First-principles data

Q: What does r²SCAN give for the (210) surface of HfCoP (space group Pnma) (remark: on (210), next to Co and Hf)?
A: The r²SCAN barrier height Eb for dissociative chemisorption of gaseous N₂ is 1.31 eV.